Calculated properties

Q: What does r²SCAN give for K3ThF7 (space group Cm)?
A: The energy above hull is 31 meV/atom, the cohesive energy is 5.02 eV/atom, the density is 3.70 g/cm³ and the formation energy with spin-orbit coupling is -3.689 eV/atom.